First-principles data

## huntite-type yttrium aluminum borate (YAl3(BO3)4)
r2SCAN results
constant-volume heat capacity at 50 K: 18 J/(mol K)
constant-volume heat capacity at 100 K: 78 J/(mol K)
constant-volume heat capacity at 200 K: 204 J/(mol K)
constant-volume heat capacity at 298 K: 290 J/(mol K)
constant-volume heat capacity at 600 K: 412 J/(mol K)
constant-volume heat capacity at 1000 K: 462 J/(mol K)
lab value: heat capacity = 274 J/(mol K) (single crystal, 298 K)

## ZnK2Te2 (space group Ibam)
r2SCAN+rVV10 results
constant-volume heat capacity at 50 K: 65.5 J/(mol K)
constant-volume heat capacity at 100 K: 102.5 J/(mol K)
constant-volume heat capacity at 200 K: 118.5 J/(mol K)
constant-volume heat capacity at 298 K: 122.0 J/(mol K)
constant-volume heat capacity at 600 K: 124.0 J/(mol K)
constant-volume heat capacity at 1000 K: 124.5 J/(mol K)

## Mn3In2F8 (space group C2/m)
r2SCAN+U+rVV10 results
constant-volume heat capacity at 50 K: 88 J/(mol K)
constant-volume heat capacity at 100 K: 173 J/(mol K)
constant-volume heat capacity at 200 K: 263 J/(mol K)
constant-volume heat capacity at 298 K: 292 J/(mol K)
constant-volume heat capacity at 600 K: 316 J/(mol K)
constant-volume heat capacity at 1000 K: 321 J/(mol K)

## SnCuLa3Se7 (space group P6_3)
r2SCAN+rVV10 results
constant-volume heat capacity at 50 K: 125 J/(mol K)
constant-volume heat capacity at 100 K: 222 J/(mol K)
constant-volume heat capacity at 200 K: 275 J/(mol K)
constant-volume heat capacity at 298 K: 288 J/(mol K)
constant-volume heat capacity at 600 K: 296 J/(mol K)
constant-volume heat capacity at 1000 K: 299 J/(mol K)

## NiAs-type IrSn (space group P63/mmc)
r2SCAN results
constant-volume heat capacity at 50 K: 20.2 J/(mol K)
constant-volume heat capacity at 100 K: 37.4 J/(mol K)
constant-volume heat capacity at 200 K: 46.2 J/(mol K)
constant-volume heat capacity at 298 K: 48.2 J/(mol K)
constant-volume heat capacity at 600 K: 49.4 J/(mol K)
constant-volume heat capacity at 1000 K: 49.8 J/(mol K)

## ZnSi64 (space group P-43m)
r2SCAN results
constant-volume heat capacity at 50 K: 150 J/(mol K)
constant-volume heat capacity at 100 K: 488 J/(mol K)
constant-volume heat capacity at 200 K: 1034 J/(mol K)
constant-volume heat capacity at 298 K: 1294 J/(mol K)
constant-volume heat capacity at 600 K: 1528 J/(mol K)
constant-volume heat capacity at 1000 K: 1586 J/(mol K)

## Pd5Se8 (space group F-43m)
r2SCAN results
constant-volume heat capacity at 50 K: 99 J/(mol K)
constant-volume heat capacity at 100 K: 213 J/(mol K)
constant-volume heat capacity at 200 K: 289 J/(mol K)
constant-volume heat capacity at 298 K: 307 J/(mol K)
constant-volume heat capacity at 600 K: 320 J/(mol K)
constant-volume heat capacity at 1000 K: 322 J/(mol K)

## Ga2MgI8 (space group C2/m)
r2SCAN+rVV10 results
constant-volume heat capacity at 50 K: 158 J/(mol K)
constant-volume heat capacity at 100 K: 221 J/(mol K)
constant-volume heat capacity at 200 K: 257 J/(mol K)
constant-volume heat capacity at 298 K: 266 J/(mol K)
constant-volume heat capacity at 600 K: 273 J/(mol K)
constant-volume heat capacity at 1000 K: 274 J/(mol K)

## Ta2MnSe4 (space group C2/m)
r2SCAN results
constant-volume heat capacity at 50 K: 52.5 J/(mol K)
constant-volume heat capacity at 100 K: 116.2 J/(mol K)
constant-volume heat capacity at 200 K: 156.1 J/(mol K)
constant-volume heat capacity at 298 K: 165.9 J/(mol K)
constant-volume heat capacity at 600 K: 172.2 J/(mol K)
constant-volume heat capacity at 1000 K: 173.6 J/(mol K)

## K3VO(CO3)(O2)2 (space group Cm)
r2SCAN results
constant-volume heat capacity at 50 K: 64 J/(mol K)
constant-volume heat capacity at 100 K: 131 J/(mol K)
constant-volume heat capacity at 200 K: 199 J/(mol K)
constant-volume heat capacity at 298 K: 235 J/(mol K)
constant-volume heat capacity at 600 K: 287 J/(mol K)
constant-volume heat capacity at 1000 K: 308 J/(mol K)

## Hf3Ca2O8 (space group C2/m)
r2SCAN results
constant-volume heat capacity at 50 K: 39 J/(mol K)
constant-volume heat capacity at 100 K: 103 J/(mol K)
constant-volume heat capacity at 200 K: 202 J/(mol K)
constant-volume heat capacity at 298 K: 254 J/(mol K)
constant-volume heat capacity at 600 K: 303 J/(mol K)
constant-volume heat capacity at 1000 K: 316 J/(mol K)

## InPSe2S2 (space group P1)
r2SCAN+rVV10 results
constant-volume heat capacity at 50 K: 48.0 J/(mol K)
constant-volume heat capacity at 100 K: 84.0 J/(mol K)
constant-volume heat capacity at 200 K: 119.4 J/(mol K)
constant-volume heat capacity at 298 K: 133.2 J/(mol K)
constant-volume heat capacity at 600 K: 145.2 J/(mol K)
constant-volume heat capacity at 1000 K: 148.2 J/(mol K)